m-hafnia, tin dopant on a hafnium site complexed with a strontium dopant on a hafnium site; HSE06 (remark: the host may rearrange around Sn_Hf–Sr_Hf(0); the host may rearrange around Sr_Hf(0)); binding energy (positive if they attract) (Sn_Hf(0) + Sr_Hf(0) → Sn_Hf–Sr_Hf(0)): 0.43 eV